| formula | space group | system | theory | remark | result |
|---|---|---|---|---|---|
| BiCoIrO6 | P42nm | - | r2SCAN+U | may be too low, without LO-TO splitting | upper limit of the phonon spectrum 706 cm-1 |
| W7Ge | Pm-3 | fixed V7Ge cell | GGA-PBEsol | - | electron-phonon coupling strength λ 0.534; conduction-electron mean free path at 300 K 4.939 nm |
| Ir3Ta2B5 | Imm2 | - | r²SCAN | - | formation energy -0.53 eV/atom |
| AgLa3SiS7 | P63 | p-type carriers | HSE06 + SOC | - | largest ratio of power factor to scattering time at 300 K 7.0 ×10¹⁰ W/(m K² s); largest ratio of power factor to scattering time at 600 K 11 ×10¹⁰ W/(m K² s); largest ratio of power factor to scattering time at 900 K 13 ×10¹⁰ W/(m K² s) |